{"compound": "BN", "space_group": "F-43m", "system": "vacancy of B next to a vacancy of N", "method": "hybrid DFT (HSE06)", "remark": "shallow levels aren't counted", "highest stable q [e]": 2, "lowest stable q [e]": -2}